crystal	symmetry	theory	electron-phonon coupling strength
LiCu2Ge	Fm-3m	linear response in r2SCAN	0.37